r2SCAN meta-GGA run on PtZn4 (I4/m) finished: formation enthalpy = -0.34 eV atom⁻¹
PBE0 run on α-iron tetraphosphide finished: formation enthalpy = -0.30 eV atom⁻¹
PET-OMat-S (machine-learned potential) run on Ag6 Rh1 (I4/mmm) finished: formation enthalpy = 0.09 eV atom⁻¹
r2SCAN meta-GGA run on C1 Ni1 Zr2 (Cmcm) finished: formation enthalpy = -0.70 eV atom⁻¹
r2SCAN meta-GGA run on Zn3MnS4 (P3m1) finished: formation enthalpy = -1.01 eV atom⁻¹
r²SCAN+rVV10 run on CsSmSe4 (P4/nbm) finished: formation enthalpy = -1.40 eV atom⁻¹
r2SCAN meta-GGA run on N5 Zr4 (Cmcm) finished: formation enthalpy = -1.85 eV atom⁻¹
r²SCAN+rVV10 run on Ag2 Ba1 Se1 Si1 Te3 (Cm) finished: formation enthalpy = -0.68 eV atom⁻¹